First-principles data

Cl2 O2 Pb2 Zn1 (No. 12) was studied in BEEF-vdW, where its mean electron mass equals 0.53 m_e.
Within r2SCAN, ZrMn6Fe6 (Cm) is found to have a field gradient Vzz (Zr) of -5.12 ×10²¹ V/m², a field gradient's asymmetry (Zr) of 0.16, a quadrupole coupling size (Zr) of 21.8 MHz and a highest NQR line (Zr) of 6.50 MHz.
Ba4 Ge1 In1 (No. 2) was studied in r2SCAN, where its nearest neighbours (Ge–Ge) equals 2.67 Å, its nearest neighbours (Ba–Ge) equals 3.37 Å and its nearest neighbours (Ba–In) equals 3.67 Å.
ordered Ge0.125Si0.875C (No. 115) was studied in PET-OMAD-S+D3(BJ) (machine-learned potential), where its lowest optical phonon at the zone centre (negative if imaginary) equals 131.1 cm⁻¹, its mean lattice thermal conductivity at 300 K equals 230.1 W/(m K), its lattice thermal conductivity across the c axis at 300 K equals 275.4 W/(m K), its lattice thermal conductivity along the c axis at 300 K equals 139.5 W/(m K) and its mean lattice thermal conductivity at 300 K with a single isotope of each element equals 291.5 W/(m K).
Within MACE-MPA-0 (machine-learned potential), ordered Sn0.25Si0.75 (No. 166) (fixed GeSi3 cell) is found to have a lowest optical phonon at the zone centre (negative if imaginary) of 37.24 cm⁻¹.
Au2Ga2Bi (I4/mmm) was studied in r2SCAN, where its mean Bader basin volume (Au) equals 23.2 Å³, its mean Bader basin volume (Ga) equals 14.8 Å³ and its mean Bader basin volume (Bi) equals 25.7 Å³.
Within r2SCAN, K4 O7 Ta2 (No. 12) is found to have an electron mass (along b) of 0.55 m_e, an electron mass (at 22° from [101]) of 0.58 m_e and an electron mass (along [10−1]) of 0.65 m_e.
Zn2InRuO6 (C2/c) was studied in r2SCAN, where its nearest neighbours (Ru–O) equals 1.89 Å, its nearest neighbours (Zn–O) equals 1.92 Å and its nearest neighbours (In–O) equals 2.12 Å.
Within rev-vdW-DF2, Br4 Cl1 I1 Zr2 (No. 8) (67% unlike-species pairs, Cm ordering) (remark: doubtful: it relaxed to a cell whose proportions differ from the given one's by over 8%) is found to have an energy of formation of -1.6 eV/atom.
P6/mmm MgB2(10-11) on Fm-3m NiO(100), fit 2 was studied in r²SCAN+rVV10 (remark: this method failed a lab check: work of separation), where its work of separation equals 2.18 J/m².
Cl6 Li1 Np1 Pb1 (No. 163) was studied in r²SCAN+rVV10 shifted to the HSE06 gap, where its refractive index at long wavelengths equals 1.83, its electronic permittivity equals 3.35, its refractive index at 589 nm equals 1.87, its birefringence at long wavelengths equals 0.040, its birefringence at 589 nm equals 0.047 and its Abbe number equals 31.
Within r²SCAN+rVV10, gallium arsenide (110) on top of orthorhombic barium titanate (010) is found to have a work of separation of 1.14 J/m², a shortest distance across of 1.97 Å and an interface dipole of 1.65 eV.
C13H15NO (No. 2) was studied in r²SCAN+rVV10, where its quadrupole coupling size (N) equals 3.15 MHz and its highest NQR line (N) equals 2.71 MHz.
Y5NS5 (C2/m) was studied in r2SCAN, where its mean Bader basin volume (Y) equals 14.6 Å³, its mean Bader basin volume (N) equals 19.6 Å³ and its mean Bader basin volume (S) equals 28.9 Å³.
the Al2 Au1 Nb1(103) surface (No. 123) was studied in r2SCAN, where its surface energy equals 1.2 J/m2.
Within B1WC, ordered ZnSe0.75S0.25 (No. 215) is found to have a calculated band gap of 2.4 eV.
Within PBEsol, F6 Ni1 Pt1 (No. 148) (remark: doubtful: the cell and its end members may not have kept one structure) is found to have an energy of mixing from PtF3 and NiF3 in the R-3c structure of -150.7 meV/atom.
Ti2MnIn (Fm-3m) (double counting: fixed, bands: pbesol, kelvin: 600) was studied in PBEsol+DMFT at 600 K with a fixed double counting, where its magnetic ions' share of the states at the poorer edge of the gap by DMFT, taken as 0 if there is no gap or a wide band sets it equals 0.00 %.
Within r2SCAN, O9 Pt1 Sr3 Ti2 (No. 12) is found to have a net moment of 0.0 μB/atom.
Within r2SCAN, hcp Re (P63/mmc) is found to have a lattice constant a of 2.758 Å, a lattice constant c of 4.466 Å, a density of 21.02 g/cm³, a mean distance to the nearest neighbour of 2.742 Å and a mean distance from Re to its 12 nearest neighbours of 2.750 Å. In the lab, it shows a = 2.761, c = 4.458 Å (hcp, X-ray diffraction) and a density of 21 g/cm³ (hex).
Within r²SCAN+SOC, p-type transport in trirutile ZnTa2O6 is found to have a Seebeck coefficient at 600 K (doping 1e+18 per cm³) of 700 μV/K, a Seebeck coefficient at 600 K (doping 1e+19 per cm³) of 502 μV/K, a Seebeck coefficient at 600 K (doping 1e+20 per cm³) of 309 μV/K and a Seebeck coefficient at 600 K (doping 1e+21 per cm³) of 149 μV/K.
P-type transport in B2 Rh5 Sc2 Si1 (No. 127) was studied in r²SCAN+SOC (remark: The undoped crystal's own electrons and holes change the coefficient by 10 μV/K or more up to 10²¹ per cm³ at 300 K, up to 10²¹ at 600 K and up to 10²¹ at 900 K, and the second set's often at heavier doping and lower temperature too. Those values, of which some even have their sign reversed, hang on the overlap, and on giving electrons and holes the same relaxation time. r2SCAN can close a real gap. HSE06 gives these bands no gap), where its Seebeck coefficient at 900 K (doping 1e+18 per cm³) equals -32 μV/K, its Seebeck coefficient at 900 K (doping 1e+19 per cm³) equals -32 μV/K, its Seebeck coefficient at 900 K (doping 1e+20 per cm³) equals -33 μV/K and its Seebeck coefficient at 900 K (doping 1e+21 per cm³) equals -38 μV/K.
Within r²SCAN with HSE06 band edges, a F dopant on an O site (F_O) in Mg3 O6 Te1 (No. 148) (18f site at (0.03, 0.2, 0.4), most favorable growth conditions for the defect) (remark: further charges may be stable) is found to have a formation energy with Fermi level in mid gap of 0.61 eV.
Within r2SCAN, Ge12 Mo11 Si12 Tc1 (No. 38) is found to have a volume of 14 Å³/atom.